Simulation summary

## orthorhombic AuGe4 [Ccce]
PET-MAD-S 1.6 (machine-learned potential) results
conventional cell volume (20 atoms): 382.7 Å³
volume per atom: 19.13 Å³

## monoclinic N3WY [C2/c]
DFT (r2SCAN) results
unit cell volume: 608.1 Å³
number of atoms in the cell: 40
volume per atom: 15.20 Å³

## orthorhombic CdTe5 [Pmna]
DFT-PBEsol results
volume of the unit cell (Z = 2): 368.8 Å³

## orthorhombic CrCs2MnO4 [Cmc21]
r²SCAN+rVV10 results
volume of the conventional unit cell (Z = 4): 615.0 Å³

## trigonal MoTa2W3 [P-3m1]
DFT-PBEsol results
cell volume (6 atoms): 96.92 Å³

## TaW2Mo [F-43m]
DFT (r2SCAN) results
unit cell volume (Z = 4): 259.8 Å³

## alpha-cristobalite-like carbon dioxide [P41212]
PET-OMat-S+D3(BJ) (machine-learned potential) results
unit-cell volume: 92.07 Å³
number of atoms in the cell: 12
volume per atom: 7.672 Å³

## orthorhombic Ba5Zn6 [Cmmm]
DFT (r2SCAN) results
unit cell volume: 730.6 Å³
number of formula units Z: 2
volume per atom: 33.21 Å³

## Hg4SSeTe2 [Fmm2]
DFT (r2SCAN) results
unit cell volume: 1012 Å³
number of formula units Z: 4

## triclinic CrO9SU [P-1]
r²SCAN+rVV10 results
unit cell volume (Z = 2): 346.6 Å³
volume per atom: 14.44 Å³

## orthorhombic MgN5Zr4 [Immm]
PET-OMAD-S (machine-learned potential) results
unit cell volume (20 atoms): 230.8 Å³

## cubic LaLiTe2 [Fm-3m]
DFT-PBE results
volume of the unit cell: 464.2 Å³
number of formula units Z: 4